Calculated properties

| compound | space group | theory | energy above hull (E<sub>hull</sub>) [meV atom⁻¹] | cohesive energy E<sub>c</sub> [eV per atom] | crystal density [g cm⁻³] | heat of formation with spin-orbit effects included [eV per atom] |
|---|---|---|---|---|---|---|
| tetragonal ClGdO<sub>4</sub>Sb<sub>2</sub> | P4/mmm | r²SCAN | 44 | 4.88 | 6.52 | -2.143 |